First-principles data

[PET-OMat-S (machine-learned potential)] Ga2AlNP2 (Imm2), at p = 2 GPa: mean κ_lat (T = 300 K) = 31.02 W/(m K), Tr(κL)/3 at 300 K with zero isotopic mass variance = 31.82 W/(m K)
[PET-OMat-S (machine-learned potential)] chalcopyrite MgSiP2, uniaxial strain ∥ [100]: +3%: mean κ_lat (T = 300 K) = 17.00 W/(m K), phonon thermal conductivity perpendicular to the c-axis at 300 K = 17.64 W/(m K), lattice thermal conductivity in the c direction at 300 K = 15.74 W/(m K), Tr(κL)/3 at 300 K with zero isotopic mass variance = 17.32 W/(m K)